ClInSe (Pmmn, no. 59) / HSE06+D3 / E_form: -0.91 eV per atom
fluoborite (BF3Mg3O3), T = 600 K / DFT-r2SCAN / heat-carrier mean free path (median): 9.3 nm / median heat-carrier speed: 3.9 km/s / median relaxation time τ of the heat carriers: 2.4 ps
ordered Mg0.25Hg0.5Cd0.25Te (I-42m, no. 121), N on the Te site (N(Te)), in the growth limit that most favours this defect / r2SCAN+rVV10 with HSE06 band edges (remark: further charges may be stable) / formation energy E_f of the defect with charge +1 for a Fermi level at the top of the valence band: 3.93 eV / formation energy E_f of the defect with charge -1 for a Fermi level at the top of the valence band: 4.00 eV
O6SrTaU (P-31c, no. 163) / r2SCAN+U / net magnetization: 0.11 Bohr magnetons per atom
ceria (CeO2), N on the O site (N(O)), in the growth limit that most favours this defect / r2SCAN with HSE06 band edges / formation energy E_f of the defect with charge +3 for a Fermi level at the top of the valence band: -2.29 eV / formation energy E_f of the defect with charge +2 for a Fermi level at the top of the valence band: -1.03 eV / formation energy E_f of the defect with charge 0 for a Fermi level at the top of the valence band: 3.11 eV / formation energy E_f of the defect with charge -1 for a Fermi level at the top of the valence band: 4.56 eV
Sc12MgIn3 (P4/mmm) / DFT-r2SCAN / Sc 3d projected DOS at the Fermi level (states/eV per Sc atom): 0.83 / In 5s projected DOS at the Fermi level (states/eV per In atom): 0.005 / In 5p projected DOS at the Fermi level (states/eV per In atom): 0.16
CuPtF6 (Cc), at 300 K / DFT-r2SCAN / heat-carrier mean free path (median): 13 nm / median heat-carrier speed: 1.9 km/s / median relaxation time τ of the heat carriers: 6.9 ps
ordered Sr0.5Ca0.5Ir (Amm2, no. 38) / DFT-r2SCAN / ε_1 at 633 nm: 7.2 / Im(ε) at 633 nm: 11
Br3Os2Th4 (P-3m1, no. 164) / r2SCAN+rVV10 / shortest Th–Os bond length: 2.78 Å / shortest Th–Br bond length: 3.15 Å
Cd2N3Ta (C2/m, no. 12) / M05 / theoretical E_g (direct): 2.936 eV
Br6GaKTh (P-31c, no. 163) / r2SCAN+rVV10 / magnitude of the Ga quadrupole coupling constant: 1.90 MHz / Ga NQR frequency ν_NQR (highest line): 0.950 MHz / V_zz at the Th nucleus: 4.33 ×10²¹ V/m² / η_Q(Th): 0.00 / magnitude of the Th quadrupole coupling constant: 326 MHz / Th NQR frequency ν_NQR (highest line): 97.7 MHz
Sn2P2Se6 (P21/c), N on Se's site, site 4e at 0.29 0.7 0.96, in the growth that favours it most / r2SCAN+rVV10 with HSE06 band edges (remark: further charges may be stable) / formation energy E_f of the defect with charge 0 for a Fermi level at the top of the valence band: 2.43 eV / formation energy E_f of the defect with charge -1 for a Fermi level at the top of the valence band: 2.59 eV